{"compound": "Mo2As2P", "space_group": "Cm, monoclinic", "method": "AM05", "density of states within about 0.2 eV of the Fermi level [states/eV per atom]": 0.280}
{"compound": "ThRu2B2", "space_group": "Fddd, orthorhombic", "method": "r2SCAN", "wavelength (dip in reflectance) [nm]": 520, "reflectance (dip in reflectance) [%]": 47}
{"compound": "CaCo2As2", "space_group": "I4/mmm, tetragonal", "method": "PBEsol", "current weighted mean free path at 300 K [nm]": 6.5, "currents spin polarisation towards the majority [%]": -6}
{"compound": "ErNi4B(10-11) surface", "space_group": "P6/mmm, hexagonal", "system": "top layer half a plane of Er, then Ni", "method": "r2SCAN", "outer atoms move out from slab middle (Er) [Å]": -0.09}
{"compound": "In2SnTa2O6", "space_group": "Cmcm, orthorhombic", "method": "r2SCAN+rVV10", "volume [Å³/atom]": 16.3}
{"compound": "Nb3ICl7", "space_group": "P3m1, trigonal", "method": "r2SCAN+rVV10", "mean phonon frequency (Nb) [cm-1]": 211, "mean phonon frequency (I) [cm-1]": 126, "mean phonon frequency (Cl) [cm-1]": 208}
{"compound": "CuSiO3", "space_group": "Pmma, orthorhombic", "system": "+3% uniaxial strain along [010]", "method": "r2SCAN+D3(BJ)", "remark": "not the ground state", "net magnetic moment [μB/atom]": 0.20}
{"compound": "Cu2ZnSnSe2S2", "space_group": "Fmm2, orthorhombic", "method": "r2SCAN", "energy above hull [meV/atom]": 21, "cohesive energy [eV/atom]": 3.45, "density [g/cm³]": 5.17, "formation energy with spin-orbit coupling [eV/atom]": -0.512}
{"compound": "Hf2In2C", "space_group": "R-3m", "system": "+3% biaxial strain in the (0001) plane", "method": "LDA", "density of states within about 0.2 eV of the Fermi level [states/eV per atom]": 0.391}
{"compound": "Ag5Al2", "space_group": "Immm, orthorhombic", "method": "r2SCAN", "field gradient Vzz (Al) [×10²¹ V/m²]": -0.09, "field gradient's asymmetry (Al)": 0.60, "quadrupole coupling size (Al) [MHz]": 0.305, "highest NQR line (Al) [MHz]": 0.086}
{"compound": "CaRh3Sn2", "space_group": "P6/mmm, hexagonal", "method": "r2SCAN", "field gradient Vzz (Ca) [×10²¹ V/m²]": 0.74, "field gradient's asymmetry (Ca)": 0.00, "quadrupole coupling size (Ca) [MHz]": 0.732, "highest NQR line (Ca) [MHz]": 0.157, "field gradient Vzz (Rh) [×10²¹ V/m²]": 5.59, "field gradient's asymmetry (Rh)": 0.15}
{"compound": "skutterudite Co2Ge3S3", "space_group": "R-3", "system": "(11-20) surface, ending in S over Ge", "method": "r2SCAN", "work function [eV]": 4.82}
{"compound": "CaSi2B2O8", "space_group": "Pnma, orthorhombic", "experiment": "refractive index = 1.633 (danburite, at 589 nm), size of the birefringence = 0.006 (danburite, single crystal, at 589 nm)", "method": "HSE06", "electronic permittivity": 2.64, "refractive index": 1.62, "birefringence": 0.005, "reflectance below the gap": 0.057, "electronic polarisability [Å³ per formula unit]": 11.5}
{"compound": "MgZrPt2Zn2", "space_group": "P-3m1, trigonal", "method": "r2SCAN", "field gradient Vzz (Mg) [×10²¹ V/m²]": -0.72, "field gradient's asymmetry (Mg)": 0.00, "quadrupole coupling size (Mg) [MHz]": 3.45, "highest NQR line (Mg) [MHz]": 1.04, "field gradient Vzz (Zr) [×10²¹ V/m²]": -4.04, "field gradient's asymmetry (Zr)": 0.00}
{"compound": "Ti4RhIr3", "space_group": "I4/mmm, tetragonal", "method": "r2SCAN", "mean Bader charge (Ti) [e]": 1.52, "mean Bader charge (Rh) [e]": -1.15, "mean Bader charge (Ir) [e]": -1.64}
{"compound": "BaAg2GeS4", "space_group": "I-42m, tetragonal", "method": "r2SCAN", "strongest infrared line [cm-1]": 389, "strongest infrared line's intensity [km/mol]": 644, "total infrared intensity [km/mol]": 2065, "highest polar longitudinal frequency [cm-1]": 409}
{"compound": "Si6Ge5C", "space_group": "P31m", "method": "GFN1-xTB (tight binding)", "transverse speed of sound in a polycrystal [km/s]": 3.519, "elastic Debye temperature [K]": 426.7}
{"compound": "C5H8LiNO4", "space_group": "P1", "method": "r2SCAN and r2SCAN+rVV10", "remark": "signs depend on the cell's orientation", "Pockels coefficient (r22) [pm/V]": 2.07, "Pockels coefficient (r32) [pm/V]": -1.16, "Pockels coefficient (r31) [pm/V]": -1.14, "Pockels coefficient (r63) [pm/V]": 0.98, "Pockels coefficient (r11) [pm/V]": 0.81, "Pockels coefficient (r21) [pm/V]": 0.67}
{"compound": "AgBiS2", "space_group": "R-3m, rhombohedral", "system": "S vacancy defect, in the growth that favours it most", "method": "r2SCAN with HSE06 band edges", "remark": "further charges may be stable", "formation energy with Fermi level in mid gap [eV]": 1.25}
{"compound": "CsPb2F5", "space_group": "I4/mmm", "method": "r2SCAN+rVV10", "calculated least direct gap with spin-orbit coupling [eV]": 3.58}
{"compound": "MgHf3C", "space_group": "Pm-3m, cubic", "method": "r2SCAN", "electron-phonon coupling constant λ": 0.326, "electrons' mean free path at 300 K [nm]": 5.949}
{"compound": "LuNbO4", "space_group": "P2/c, monoclinic", "system": "O self-interstitial, in the growth that favours it most", "method": "r2SCAN with HSE06 band edges", "formation energy with Fermi level in mid gap [eV]": 2.65}
{"compound": "ordered AlSb0.75As0.25", "space_group": "P-43m, cubic", "system": "mobile electrons", "method": "r2SCAN + spin-orbit coupling", "highest power factor over relaxation time (with a coefficient of at least 100 microvolt per K, 300 K) [×10¹⁰ W/(m K² s)]": 2.0, "highest power factor over relaxation time (with a coefficient of at least 100 microvolt per K, 600 K) [×10¹⁰ W/(m K² s)]": 27}
{"compound": "Sr2MgAl7", "space_group": "P-4m2, tetragonal", "method": "r2SCAN", "resistivity at 300 K of a square wire 8 nm wide in r2SCAN, with any correction for spin-orbit coupling [μΩ cm]": 33.6, "Drude lifetime of the electrons at 300 K in r2SCAN, with any correction for spin-orbit coupling [fs]": 21.3, "phonon-limited resistivity at 77 K by Ziman's formula in r2SCAN, with any correction for spin-orbit coupling [μΩ cm]": 2.47, "plasma energy in r2SCAN, with any correction for spin-orbit coupling [eV]": 3.68, "rise of the phonon-limited resistivity with temperature at 300 K in r2SCAN, with any correction for spin-orbit coupling [% per K]": 0.374, "ratio of the highest to the lowest resistivity by direction in r2SCAN, with any correction for spin-orbit coupling": 7.18}
{"compound": "WO(P2O7)", "space_group": "C2/m, monoclinic", "system": "Cu at an interstitial site", "method": "r2SCAN+rVV10 with HSE06 band edges", "remark": "further charges may be stable", "emission width at 300 K (electron capture at charge +2) [eV]": 0.56}
{"compound": "NbNi8", "space_group": "I4/mmm", "system": "(100) surface, 11.2 Å film", "method": "PBEsol", "surface energy [J/m2]": 2.80}
{"compound": "C", "space_group": "Fd-3m, cubic", "system": "In_{i} diffusion, diamond-cubic, q = +1", "method": "r2SCAN", "remark": "In r2SCAN a form with the displaced host atom further from the guest, or the host further rearranged, lies up to 0.6 eV below the lowest compact form; At the highest saddle the closed shell isn't the lowest electronic state; If the spin changes on the way, to 2 unpaired electrons, the barrier in r2SCAN could be as low as 4.68 eV; If the spin changes on the way, to 2 unpaired electrons, the barrier in HSE06 could be as low as 4.81 eV", "migration barrier (in all three dimensions) [eV]": 4.89}
{"compound": "Ba2CdO2I2", "space_group": "C2/m, monoclinic", "method": "r2SCAN+rVV10 shifted to the HSE06 gap", "refractive index at long wavelengths": 2.03, "electronic permittivity": 4.11, "refractive index at 589 nm": 2.08, "birefringence at long wavelengths": 0.062, "birefringence at 589 nm": 0.073, "Abbe number": 25}
{"compound": "FrLiLa2O4", "space_group": "Cmcm", "method": "r2SCAN", "field gradient Vzz (Fr) [×10²¹ V/m²]": 22.5, "field gradient's asymmetry (Fr)": 0.45, "field gradient Vzz (Li) [×10²¹ V/m²]": 0.22, "field gradient's asymmetry (Li)": 0.20, "quadrupole coupling size (Li) [MHz]": 0.210, "highest NQR line (Li) [MHz]": 0.106}
{"compound": "NiRh5In6", "space_group": "P2/m", "method": "r2SCAN", "interband ε2 (3 eV)": 9.2, "interband ε2 (5 eV)": 10}
{"compound": "CaSnxRh1−xO3 (x = 0.25)", "space_group": "Pnma, orthorhombic", "system": "randomly mixed alloy", "method": "r2SCAN", "formation energy [eV/atom]": -2.03}
{"compound": "AgCoS2", "space_group": "R-3m", "method": "r2SCAN + spin-orbit coupling", "remark": "The undoped crystal's own electrons and holes change the coefficient by 10 μV/K or more up to 10¹⁹ per cm³ at 600 K and up to 10²⁰ at 900 K, and the second set's often at heavier doping and lower temperature too. Those values, of which some even have their sign reversed, hang on the gap, and on giving electrons and holes the same relaxation time. r2SCAN usually makes a gap too narrow. HSE06 gives these bands a gap of 1.23 eV", "undoped conductivity over relaxation time (300 K) [×10¹⁸ per Ω m s]": 6.8e-05, "undoped conductivity over relaxation time (600 K) [×10¹⁸ per Ω m s]": 0.056, "undoped conductivity over relaxation time (900 K) [×10¹⁸ per Ω m s]": 0.69}